crystal, symmetry, method, lattice specific heat at 298 K in the harmonic approximation (r2SCAN) [J/(mol K)]
cubic Ni3Sb4Zr3, "I-43d, No. 220", "r2SCAN, harmonic, at constant volume", 236